DFT results

Within r²SCAN, AgCu3Ga6O9 [P2_1/m, monoclinic] (wavelength: 633, thickness: 10) is found to have a reflectance difference between polarizations at 633 nm of 36 points, a mean absorption cross section per unit volume of a small sphere in water at wavelengths from 400 to 700 nm of 26.0 μm² per μm³, a mean absorption cross section per unit volume of a small sphere in water at wavelengths from 700 to 1350 nm of 27.4 μm² per μm³ and an average interband ε2 from 800 to 2500 nm of 8.2. Within r²SCAN, SrCaTi2O6 [I-42m, tetragonal] (remark: doubtful) is found to have a hole eff. mass (directional harmonic avg.) of 1.416 mₑ. HfTiTa4Nb2C8 [P-1, triclinic] was studied in SevenNet-l3i5 (machine-learned potential), where its average volume per atom equals 11.3 Å^3/atom. Si2O(SO4)3 [P6322] was studied in r²SCAN, where its enthalpy of formation equals -1.75 eV/atom.